DFT results

[r²SCAN] WCoP8 (space group P-31c): real part of the dielectric function at 633 nm = 18, imaginary relative permittivity (2nk) at 633 nm = 20
[r²SCAN] CaPd5Bi2 (space group Immm): real part of the dielectric function at 633 nm = -4.5, imaginary relative permittivity (2nk) at 633 nm = 17
[r²SCAN+rVV10] CaSnSe2F (space group P4/nmm): real part of the dielectric function at 633 nm = 3.1, imaginary relative permittivity (2nk) at 633 nm = 2.2
[r²SCAN] RuNbO4 (space group I41md): real part of the dielectric function at 633 nm = 11, imaginary relative permittivity (2nk) at 633 nm = 4.8
[r²SCAN] Li2IrPtCd2In2 (space group P-4m2): real part of the dielectric function at 633 nm = -7.9, imaginary relative permittivity (2nk) at 633 nm = 7.2
[r²SCAN] Ca2Ni5Zn12 (space group R-3m): real part of the dielectric function at 633 nm = -8.4, imaginary relative permittivity (2nk) at 633 nm = 17
[r²SCAN] Ag4ZnGa4 (space group I4/mmm): real part of the dielectric function at 633 nm = -31, imaginary relative permittivity (2nk) at 633 nm = 24
[r²SCAN] Ca2RhCu (space group P21/m): real part of the dielectric function at 633 nm = -2.2, imaginary relative permittivity (2nk) at 633 nm = 14
[r²SCAN] Y2GaSi2 (space group C2/m): real part of the dielectric function at 633 nm = 2.6, imaginary relative permittivity (2nk) at 633 nm = 18
[r²SCAN] Th4PdPt3 (space group Pmm2): real part of the dielectric function at 633 nm = -5.0, imaginary relative permittivity (2nk) at 633 nm = 15
[r²SCAN] ordered CaRhGe0.5Si0.5 (space group P4mm): real part of the dielectric function at 633 nm = 3.0, imaginary relative permittivity (2nk) at 633 nm = 14
[r²SCAN] HfFeCoSi2 (space group I-4m2): real part of the dielectric function at 633 nm = 1.7, imaginary relative permittivity (2nk) at 633 nm = 16
[r²SCAN] La2Zn4Ga3Sn (space group P-4m2): real part of the dielectric function at 633 nm = -1.0, imaginary relative permittivity (2nk) at 633 nm = 28
[r²SCAN] Li3Ac2InPb4 (space group P-4m2): real part of the dielectric function at 633 nm = 9.4, imaginary relative permittivity (2nk) at 633 nm = 22
[r²SCAN] Zr2Pd2In (space group P4/mbm): real part of the dielectric function at 633 nm = 5.6, imaginary relative permittivity (2nk) at 633 nm = 22
[r²SCAN] Hf2Pt3Au (space group P4mm): real part of the dielectric function at 633 nm = 8.3, imaginary relative permittivity (2nk) at 633 nm = 7.5
[r²SCAN] NiIr2Se4 (space group Fd-3m): real part of the dielectric function at 633 nm = 7.6, imaginary relative permittivity (2nk) at 633 nm = 13
[r²SCAN] Ca2Pt3GaGe4 (space group P-4m2): real part of the dielectric function at 633 nm = -4.2, imaginary relative permittivity (2nk) at 633 nm = 14
[r²SCAN] Y2Mg3Pd2 (space group C2/m): real part of the dielectric function at 633 nm = -10, imaginary relative permittivity (2nk) at 633 nm = 11
[r²SCAN] V5Mo3 (space group P4/mmm): real part of the dielectric function at 633 nm = -1.8, imaginary relative permittivity (2nk) at 633 nm = 29
[r²SCAN] YbC6 (space group P63/mmc): real part of the dielectric function at 633 nm = -10, imaginary relative permittivity (2nk) at 633 nm = 4.8
[r²SCAN+rVV10] Y6Bi2Sb3Te (space group C2/m): real part of the dielectric function at 633 nm = 10, imaginary relative permittivity (2nk) at 633 nm = 11
[r²SCAN] ordered W0.5Mo0.5Ni3 (space group Pmm2): real part of the dielectric function at 633 nm = 11, imaginary relative permittivity (2nk) at 633 nm = 42
[r²SCAN] ZrPt9Sn2 (space group P4/mmm): real part of the dielectric function at 633 nm = 21, imaginary relative permittivity (2nk) at 633 nm = 38
[r²SCAN] Hf4Ni2Ga5 (space group P2/m): real part of the dielectric function at 633 nm = 4.3, imaginary relative permittivity (2nk) at 633 nm = 22
[r²SCAN] TaFe4 (space group I4/m): real part of the dielectric function at 633 nm = 5.1, imaginary relative permittivity (2nk) at 633 nm = 23
[r²SCAN] La2Ag2Ga3 (space group C2/m): real part of the dielectric function at 633 nm = -1.3, imaginary relative permittivity (2nk) at 633 nm = 23
[r²SCAN] NiCu2Zn5 (space group I4/mmm): real part of the dielectric function at 633 nm = -3.1, imaginary relative permittivity (2nk) at 633 nm = 14
[r²SCAN] Rh4PdBe5 (space group P4/mmm): real part of the dielectric function at 633 nm = -7.6, imaginary relative permittivity (2nk) at 633 nm = 9.7
[r²SCAN] MgAu2ZnAl (space group P3m1): real part of the dielectric function at 633 nm = 8.7, imaginary relative permittivity (2nk) at 633 nm = 23
[r²SCAN] SmGa6 (space group P4/nbm): real part of the dielectric function at 633 nm = -0.09, imaginary relative permittivity (2nk) at 633 nm = 37
[r²SCAN] Ca3NiCu2Al6 (space group R-3m): real part of the dielectric function at 633 nm = -10, imaginary relative permittivity (2nk) at 633 nm = 17